| Crystal | Symmetry | Functional | Remark | Magnetic moment [μB per formula unit] |
|---|---|---|---|---|
| Mn$_2$Au$_2$O$_5$ | #13 | r2SCAN+U | the magnetic order is undecided | 0.00 |
| Sc2Si | I4/mcm | r²SCAN | the magnetic order is undecided | 1.81 |
| CaPb$_4$(PO$_4$)$_3$(OH) | #173 | r²SCAN | - | 0.00 |
| Na$_4$SnS$_4$ (sodium orthothiostannate) | #114 | PBE | - | 0.00 |
| ZnS (zinc(II) sulfide) | #160 | r²SCAN | - | 0.00 |
| Ba$_2$CoSbO$_6$ | #225 | PBEsol | not the ground state | 3.94 |
| Be$_3$P$_2$ (triberyllium diphosphide) | #113 | r2SCAN+rVV10 | - | 0.00 |
| CsRbVF$_2$Br$_4$ | #119 | HSE06 | another spin order may be lower | 1.00 |
| K$_4$BeP$_2$ | #166 | r²SCAN | - | 0.00 |
| Fe2RuCd | Fm-3m | LDA | another spin order may be lower | 6.14 |
| Cs$_4$GeSe$_4$ | #218 | r2SCAN+rVV10 | - | 0.00 |
| NaCu$_2$MnCl$_6$ | #15 | r2SCAN+U | - | 4.0 |
| CaGa$_2$O$_4$ (monocalcium gallate) | #14 | r²SCAN | - | 0.00 |
| TlNiNpS$_3$ | #11 | r²SCAN | - | 0.00 |
| BaCo(PO$_4$)F | #19 | r2SCAN+U+rVV10 | - | 0.00 |
| EuTe (europium(II) telluride) | #225 | PBE | - | 7.0 |
| NiInF6 | P312 | r2SCAN+U | - | 0.00 |
| Cr$_3$Ni$_{12}$Cu | #123 | r²SCAN | - | 4.52 |
| alpha-Na3Hg | P63/mmc | PBE | - | 0.00 |
| Pr2Zn6Si3 | P-62m | r²SCAN | 4f moments left out | 0.00 |
| Ba8Sb2Te2S3 | C2/m | r2SCAN+rVV10 | - | 1.00 |
| CsSc$_3$Pt$_2$Sn | #139 | r²SCAN | - | 0.00 |
| Np$_4$AsP$_3$ | #229 | LDA+SOC | another spin order may be lower | 12.83 |
| Mn$_3$Co$_4$Ga | #139 | r²SCAN | - | 14.4 |
| CaFe$_4$Sb$_{12}$ skutterudite | - | optB86b-vdW | - | 1.97 |
| LaZn5 | P6/mmm | PBE | - | 0.00 |
| MgNi2Fe2Sn2Se7 | Immm | r2SCAN+rVV10 | - | 1.24 |
| K$_2$Pb$_2$O$_3$ | #199 | r2SCAN+rVV10 | - | 0.00 |
| MnRuI$_6$ | #12 | r2SCAN+rVV10 | another spin order may be lower | 6.46 |
| RbCo$_2$GeO$_6$ | #149 | r2SCAN+rVV10 | the magnetic order is undecided | 0.00 |
| Mg$_4$RuBr$_4$Cl$_6$ | #12 | r2SCAN+rVV10 | - | 0.00 |
| AlV4S8 | F-43m | B3LYP | - | 7.00 |